First-principles data

Ba4Te3S [P2/c, monoclinic] | r²SCAN+rVV10 | shear modulus: 20.1 GPa | Young's modulus: 50.6 GPa | Poisson ratio: 0.26 | density: 4.95 g/cm³ | hydrostatic bulk modulus: 35.0 GPa | universal anisotropy index: 1.4
Dy3PbC(110) surface [Pm-3m, cubic] | DFT (r2SCAN) | surface energy: 1.28 J/m²
Ba3P14 [P21/c, monoclinic], holes in the valence band | HSE06+SOC | Seebeck coefficient at 300 K (doping 1e+18 per cm³): 610 μV/K | Seebeck coefficient at 300 K (doping 1e+19 per cm³): 413 μV/K | Seebeck coefficient at 300 K (doping 1e+20 per cm³): 227 μV/K | Seebeck coefficient at 300 K (doping 1e+21 per cm³): 77 μV/K
CaPd7 [Fm-3m, cubic], neutral palladium-site vacancy (next to 2 Ca and 10 Pd), 32-atom supercell, Pd-rich conditions | optB88-vdW (remark: doubtful: it includes the strain energy of another functional's geometry) | formation energy: 0.95 eV
MgHg2CdTe4 [I-42m, tetragonal], mercury-site promethium, growth conditions giving the lowest defect formation energy | r²SCAN+rVV10 with HSE06 band edges | formation energy with Fermi level at valence band top (charge +1): 0.55 eV | formation energy with Fermi level at valence band top (charge 0): 1.65 eV | formation energy with Fermi level at valence band top (charge -1): 3.56 eV
BaLu2O4 [Fd-3m] | DFT (r2SCAN) | electron effective mass: 0.42 electron masses
zinc blende BP [F-43m, cubic] | r²SCAN+rVV10 | magnetic moment: 0.00 μB per atom
rock-salt EuS [Fm-3m] | vdW-DF-cx | TO phonon at Γ: 221 cm⁻¹; vs observed: zone-centre TO phonon = 178 cm⁻¹ (300 K)
NaBa2Ni3O6 [C2/m, monoclinic] | r²SCAN+SOC | magnetic anisotropy constant: 0.089 MJ/m³ | magnetic anisotropy energy: 0.092 meV per magnetic atom | spin magnetisation: 0.07 T
RbEr2Cu3S5 [Cmcm, orthorhombic] | DFT (r2SCAN) (remark: 4f levels left out) | energy above hull: 0.0 meV/atom | density: 5.78 g/cm³
RbAu5 [P6/mmm] | DFT (r2SCAN) | mean Bader charge (Rb): 0.77 e | mean Bader charge (Au): -0.15 e
G-phase Hf6Co7Al16 | DFT (r2SCAN) | magnetic moment: 0.22 μB per atom
LiCu3MnTe4 [P-43m, cubic] | DFT (r2SCAN) | site moments (Cu): -0.13 μB | site moments (Mn): 3.86 μB | site moments (Te): -0.09 μB
La2OSeF2 [R-3m, rhombohedral], oxygen-site vacancy | r²SCAN with HSE06 band edges (remark: further charges may be stable) | transition level above valence band (+2/+1): 2.02 eV | transition level below conduction band (+2/+1): 1.75 eV | transition level above valence band (+1/0): 3.00 eV | transition level below conduction band (+1/0): 0.76 eV | transition level above valence band (0/-1): 3.04 eV | transition level below conduction band (0/-1): 0.72 eV
Fe9Al2Zn [P-3m1, trigonal] | DFT (PBEsol) | lowest optical phonon at the zone centre (negative if imaginary): 128.7 cm⁻¹
K3CuF6 [P21/c, monoclinic] | DFT (r2SCAN) | formation energy: -2.57 eV per atom
Tl2HfSe3 [P21/m, monoclinic] | r²SCAN+rVV10 | rms displacement along one axis at 0 K (Tl): 0.046 Å | rms displacement along one axis at 0 K (Hf): 0.035 Å | rms displacement along one axis at 0 K (Se): 0.044 Å
Ta2VN3 [P-62m, hexagonal] | r²SCAN, with independent particles | film's extinction coefficient k at 193 nm: 1.70 | film's refractive index n at 193 nm: 2.54 | thickness for an optical density of 3 at 193 nm: 60 nm
YF3 [Cmcm, orthorhombic], for T = 600 K | DFT (r2SCAN) | median free path (heat carriers): 4.4 nm | median speed (heat carriers): 3.1 km/s | median lifetime (heat carriers): 1.3 ps
rhombohedral AlF3 (01-12)/hexagonal GaN (10-10) interface | r²SCAN+rVV10 | work of separation: 0.994 J/m² | shortest distance across: 1.91 Å | interface dipole: 1.70 eV
MgGeS2 [P63mc, hexagonal] | r²SCAN+rVV10+SOC | hole mass (harmonic mean over directions): 0.866 m_e
Pt2CuZn3 [P-3m1] | DFT (r2SCAN) (remark: elastically unstable) | density: 13.1 g/cm³
ZrCo2Ni4 [I4/mmm, tetragonal] | DFT (r2SCAN) | width of hyperbolic range: 0.00 eV | mean interband ε2 from 800 to 2500 nm: 61
TaNb3P8 [P1] | DFT (PBEsol) | volume: 15.6 Å³ per atom